First-principles data

- LaPtSi in P2_13: DFT-r2SCAN B_0 113 GPa
- FeNi (001)/hafnium oxide (010) (Pbca): r2SCAN+rVV10 shortest interatomic distance across the interface 2.05 Å, interface dipole Δ 1.38 eV
- SrHg (110) contact to cubic lanthanum aluminate (110): r2SCAN+rVV10 with HSE06 band edges (remark: this method failed a lab check: a barrier's change between two metals on one substrate) Φ_Bn 0.438 eV, Φ_Bp 4.43 eV
- Na2Zn2Si2O7 in Ama2: DFT-r2SCAN hole eff. mass (c direction) 2.4 mₑ, b-axis hole effective mass 7.3 mₑ, a-axis hole effective mass 18 mₑ